Calculated properties

compound & symmetry & system & theory & remark & surface ionisation energy [eV] \\
\hline
Sr$_{2}$TmTaO$_{6}$(10$\bar{1}$) surface & #14 & O termination above O and O, from the bulk band edges & HSE06 & 4f levels left out & 7.05 \\
CaNb$_{2}$O$_{6}$ (calcium metaniobate) & #60 & (110) slab, O termination above O and Nb, from the bulk band edges & r2SCAN & - & 7.79 \\
BaThO3 & R-3 & (0001) surface & r²SCAN+rVV10 & - & 3.17 \\
AgCoPO4 & P-1 & (011) surface, ending in O over O and AgCoP, from the bulk band edges & HSE06 & - & 6.82 \\
BaCaFeN$_{2}$(001) surface & #12 & - & r2SCAN & - & 1.38 \\
Cs$_{3}$Zr$_{7}$BCl$_{20}$(01$\bar{1}$2) surface & #167 & Cl termination above Cl, from the bulk band edges & HSE06 & - & 4.70 \\
LiLuTaN3 & C2 & (10-1) surface & r2SCAN & - & 4.13 \\
Ag$_{2}$SiSeTe$_{2}$(010) surface & #36 & d$_{slab}$ = 11.1 Å & PBEsol & - & 5.05 \\
FeCrO$_{3}$(01$\bar{1}$2) surface & #148 & 2 O termination above Fe, from the bulk band edges & HSE06 & - & 6.45 \\
CdCN$_{2}$ (cadmium cyanamide) & #166 & (11$\bar{2}$0) slab, CdCN$_{2}$ termination above CdCN$_{2}$, from the bulk band edges & r2SCAN & - & 5.08 \\
BaSrAs$_{2}$(11$\bar{2}$0) surface & #189 & Sr termination above 2 Sr, from the bulk band edges & HSE06 & - & 2.35 \\
Ba$_{3}$FeN$_{3}$(10$\bar{1}$1) surface & #176 & Ba termination above Ba and N, from the bulk band edges & r2SCAN & - & 1.91 \\
Ag$_{2}$CdGeS$_{4}$(110) surface & #33 & CdGeS$_{2}$ termination above AgCdS, from the bulk band edges & r2SCAN & - & 6.16 \\
LiUNbO$_{6}$(100) surface & #14 & - & r2SCAN & - & 8.26 \\
Sn2TeSe6 & C2/m & (40-1) surface, ending in Se over Te, from the bulk band edges & r²SCAN+rVV10 & - & 5.52 \\
Ga$_{2}$Si$_{2}$O$_{7}$(110) surface & #12 & - & r2SCAN & - & 8.25 \\
GdVO4 & I41/a & (110) surface, ending in half a plane of O over half a plane of O and GdV, from the bulk band edges & HSE06 & - & 8.38 \\
Bi$_{2}$AsS$_{2}$(010) surface & #12 & d$_{slab}$ = 4.0 Å & PBEsol & - & 4.94 \\
Zn$_{5}$Te$_{4}$S(010) surface & #44 & Te termination above Zn and ZnS, from the bulk band edges & HSE06 & - & 5.57 \\
MgHfSe$_{3}$(0001) surface & #148 & - & r²SCAN+rVV10 & - & 6.43 \\
Cu2Hg3Ga2S2Cl6 & P-1 & (001) surface & r2SCAN & - & 5.91 \\
Sr(H$_{2}$PO$_{2}$)$_{2}$ (strontium hypophosphite) & #15 & (110) slab, H termination above half a layer of O and P, from the bulk band edges & r²SCAN+rVV10 & - & 7.06 \\
CdZnS$_{2}$(110) surface & #31 & d$_{slab}$ = 3.4 Å & HSE06 & - & 6.52 \\
CuMg$_{2}$AlSe$_{4}$(110) surface & #121 & CuAlSe$_{2}$ termination above Mg$_{2}$Se$_{2}$, from the bulk band edges & HSE06 & - & 6.34 \\